Computed values

- Cu2HgIn2S5 (C222_1, #20): HSE06+D3 unit cell volume 857.6 Å³, number of atoms in the cell 40
- CsCl-type LiPb: PET-OMat-S (machine-learned potential) unit cell volume (Z = 1) 45.40 Å³, volume per atom 22.70 Å³
- Pb2HfTiO6 (P4/mmm, #123): GGA-PBEsol unit-cell volume 130.0 Å³, number of formula units Z 1
- K3LaP2S8 (P2_1/c, #14): r2SCAN+rVV10 cell volume V (Z = 4) 1454 Å³